First-principles data

[r2SCAN+U] Sr₂BiFeO₆ (space group P2₁/c): √⟨u_a²⟩ of Fe at 298 K = 0.065 Å, RMS atomic displacement (Fe, b axis, 298 K) = 0.065 Å, u_rms of Fe along c at 298 K = 0.064 Å, √⟨u_a²⟩ of O at 298 K = 0.089 Å, RMS atomic displacement (O, b axis, 298 K) = 0.095 Å, u_rms of O along c at 298 K = 0.091 Å
[LDA] InAl₃As₂Sb₂ (space group R3m): directional harmonic mean hole mass ⟨1/mh*⟩⁻¹ = 0.152 m0, GH = 33.13 GPa, E_VRH = 84.05 GPa, elastic constant C11 = 110.3 GPa, elastic constant C12 = 38.09 GPa
[HSE06] YbIn3 (space group Pm-3m): enthalpy of formation = -0.4 eV/atom
[HSE06] Cr₂WF₈ (space group P1̄): computed lowest direct bandgap = 2.28 eV
[r2SCAN] FeCo3Si4 (space group R3), neutral Fe vacancy, 32-atom cell (remark: doubtful): net spin magnetic moment per cell = 3.526 Bohr magnetons
[r2SCAN] SrCa₄Sn₁₅ (space group P4/mmm): imaginary part of the interband dielectric function at 3 eV = 6.1, imaginary part of the interband dielectric function at 5 eV = 5.0
[r2SCAN] Ca3Ga2 (space group C2/c): modulus of rigidity = 19.0 GPa, Young's modulus = 48.5 GPa, Poisson coefficient = 0.27, theoretical density = 3.18 g/cm^3, bulk modulus −V(∂P/∂V) = 35.4 GPa, universal anisotropy index A^U = 2.7
[HSE06] Cd₂Zn₂STe₃ (space group R3m): theoretical density = 5.382 g/cm^3, mean nearest-neighbour distance = 2.628 Å, lattice constant a = 4.363 Å, c-axis length = 43.26 Å, average nearest-neighbor distance at the 4-coordinate Cd site = 2.749 Å
[r2SCAN+U] scandium oxide (space group R3̄c): theoretical density = 3.92 g/cm^3; vs experimental value: Sc2O3 (Ia-3): density = 3.88 g/cm³
[MACE-MPA-0+D3(BJ) (machine-learned potential)] Ba₂Ag₂O₂Se (space group Immm): enthalpy of formation = -1.4 eV/atom
[r2SCAN] ZrNb2Ge2 (space group P4/mbm): average net Bader charge per Zr atom = 1.21 e, average net Bader charge per Nb atom = 0.64 e, average net Bader charge per Ge atom = -1.25 e
[rVV10] Sn4Se7S (space group Cm): volume per atom = 27 Å3/atom
[r2SCAN] Ca₄RhBi (space group C2/c): elastic stiffness C44 = 13.7 GPa, elastic stiffness C55 = 10.9 GPa, elastic stiffness C66 = 4.6 GPa, elastic stiffness C15 = 9.7 GPa, elastic stiffness C25 = 1.2 GPa, elastic stiffness C35 = 1.1 GPa
[r2SCAN] MgAl₄S₇ (space group Pmn2₁) (remark: signs depend on the cell's orientation): SHG coefficient d31 = 4.52 pm/V, SHG coefficient d32 = 1.47 pm/V, SHG coefficient d33 = 0.44 pm/V
[r2SCAN+rVV10] C₁₀H₁₇N₃O₅S (space group P2₁): energy above the convex hull = 177 meV/atom, E_coh = 4.51 eV/atom, theoretical density = 1.55 g/cm^3
[r2SCAN with HSE06 band edges] NdBi₂O₄Br (space group P4/mmm), Hᵢ, optimal growth conditions for forming the defect: E_form (EF at midgap) = -0.05 eV
[r2SCAN] aluminum arsenate (space group I4̄) (remark: signs depend on the cell's orientation): r63 (ionic) = -0.43 pm/V, r41 (ionic) = -0.28 pm/V, r13 (ionic) = -0.58 pm/V, r51 (ionic) = -0.49 pm/V
[r2SCAN+U] Ca₂InMoO₆ (space group P2₁/c): electron effective mass mn* (density of states) = 9.3 m0, electron effective density of states (Nc) at room temperature = 7.2e+20 cm⁻³, energy of the next same-spin conduction band above the lowest conduction band = 0.00 eV, effective mass of a hole (m*h) = 9.0 m0, valence band DOS mass = 9.1 m0, hole effective density of states (Nv) at room temperature = 6.9e+20 cm⁻³
[HSE06] Li₄RaSb₂ (space group R3̄m): enthalpy of formation = -0.9 eV/atom
[HISS] MgZn3S2Te2 (space group C2), +1.6% uniaxial strain along [100]: computed lowest direct band-gap energy E_dir = 3.110 eV, strain energy = 1.170 meV/atom, applied uniaxial stress (σ > 0 for tension) = 0.966 GPa
[r2SCAN+rVV10] Y₈Pt₃AsTe₄ (space group R3̄m): density of states at the Fermi level = 0.74 per eV per atom
[r2SCAN] CsIn5S8 (space group C2/m): volume per atom = 24 Å3/atom
[HSE06] Na₂BaOTe (space group P4/mmm): computed lowest direct bandgap = 2.51 eV, computed SOC-corrected band gap = 2.42 eV, computed minimum vertical band gap in the presence of SOC = 2.42 eV
[PET-OMat-S (machine-learned potential)] Ba₂Ga₃Si (space group P6/mmm), under biaxial strain of -1% in the (112̄0) plane: softest optical mode frequency at q = 0 (negative if unstable) = 61.87 cm-1